Simulation summary

With r²SCAN, we obtain for La₄AuIn₁₂ intermetallic (space group No. 229) a N(EF) of 0.43 per eV per atom.
Calculations on ErAuIn intermetallic (space group No. 189) with r²SCAN yield a real part ε1 of the complex permittivity for 633 nm light of -0.44 and an ε″(633 nm) of 20.
Calculations on the silver cobalt rhodium fluoride AgCoRhF₆ (space group No. 149) with r²SCAN yield a magnetic moment per atom of 0.3 Bohr magnetons per atom.
With r2SCAN+U shifted to the HSE06 gap, we obtain for the titanium vanadium oxide TiV₂O₆ (space group No. 12) a static refractive index n(0) of 2.24, an electronic dielectric constant of 5.02, a 589 nm refractive index of 2.46, a Δn(λ → ∞) of 0.158, a birefringence Δn at 589 nm of 0.153 and an energy at which direct absorption first reaches 1 per micrometre of 2.26 eV.
Calculations on ZrNi₄In intermetallic (space group No. 216) with Meep, on r2SCAN yield a contrast for dense lines and spaces on the mask of 93.4 % and a best focus (BF) difference between two pitches on the photomask of 12.2 nm.
Calculations on the scandium nickel arsenide Sc₅Ni₂As (space group No. 140) with r²SCAN yield a N(EF) of 0.53 per eV per atom.
With r²SCAN, we obtain for t-AlF₃ (at 600 K) a phonon thermal conductivity along the a axis of 3.4 W/m-K, a κL along b of 3.4 W/m-K and a κL along c of 3.1 W/m-K.
With r2SCAN+rVV10, we obtain for orthorhombic ZnSiN₂(100) covered by hexagonal Mg(101̄0) (remark: this method failed a lab check: work of separation) an ideal work of separation (W_sep) of 2.12 J/m².
Calculations on CaTaSbO₆ (space group No. 163) with r²SCAN yield an ε(0) of 14.
With r²SCAN, we obtain for Li₂PbGeSe₄ (space group No. 121) an effective mass of conduction electrons within the a–b plane of 0.44 m_0 and a me* along c of 0.39 m_0.
Calculations on the silver ruthenium oxide AgRuO₃ (space group No. 167) with r²SCAN (remark: without LO-TO splitting) yield a maximum zone-center phonon frequency (no LO-TO splitting) of 629 cm⁻¹.
With r²SCAN, we obtain for TiNi₄Zn₃ intermetallic (space group No. 51) a reflectance at 450 nm of 55 %, a reflectance at 550 nm of 57 %, a reflectance at 633 nm of 55 % and a reflectance at 650 nm of 55 %.
Calculations on the zirconium platinum germanide ZrPtGe (space group No. 186) with HSEsol (remark: doubtful: it includes the strain energy of another functional's geometry) yield a structural energy difference relative to the F4̄3m form of 52.81 meV atom⁻¹.
With r²SCAN, we obtain for Ca2Au6Sn (space group P-3m1) a L* value of 87, an a* value of -1, a CIE b* of 5 and a CIELAB chroma of 5.
Calculations on Be₂Cd₃STe₄ (space group No. 44) with MACE-MPA-0 (machine-learned potential) yield a V/N of 28 A^3/atom.
Calculations on Rb2KHoF6 (space group P21/c) with r²SCAN yield an electronic dielectric constant of 2.00, an ionic part of the relative permittivity of 5.56, a refractive index of 1.41, an optical birefringence of 0.004, an electronic zero-frequency reflectivity R(0) of 0.029 and an αel of 11.7 Å³ per formula unit.